Simulation summary

ZrO2 (P42/nmc); DFT (LDA); unit cell volume (Z = 2) 64.59 Å³
Ti (No. 191); MACE-MPA-0 (machine-learned potential); conventional cell volume (3 atoms) 51.01 Å³
InAlNAs (No. 25); DFT-PBEsol; unit cell volume 72.60 Å³; number of formula units Z 1
CsRb$_{3}$H$_{4}$Po$_{4}$ (No. 44); DFT-r2SCAN; unit cell volume 841.1 Å³; number of atoms in the cell 24; volume per atom 35.05 Å³
AuNdO$_{2}$ (No. 166); SevenNet-0 (machine-learned potential); unit-cell volume (hexagonal axes) 186.4 Å³; number of atoms in the cell 12
Nb$_{4}$N$_{5}$ (No. 87); DFT-r2SCAN; unit cell volume 202.5 Å³; number of formula units Z 2
ZnTlAlSeTe$_{3}$ (No. 1); SevenNet-l3i5 (machine-learned potential); conventional cell volume (Z = 1) 224.7 Å³
ZrNH (No. 129); OFR2; unit-cell volume (Z = 2) 68.91 Å³
Ag5Hg2 (R-3m); optB86b-vdW; unit cell volume (hexagonal axes) 396.9 Å³; number of atoms in the cell 21
Sc3InN4 (Pm-3m); DFT-PBE; cell volume V (8 atoms) 95.55 Å³
H$_{3}$P$_{7}$O$_{9}$ (No. 1); DFT-r2SCAN; cell volume V (Z = 2) 740.6 Å³; volume per atom 19.49 Å³
Sc$_{3}$InGa$_{2}$N$_{6}$ (No. 47); DFT-HSE06; unit cell volume 131.8 Å³; number of formula units Z 1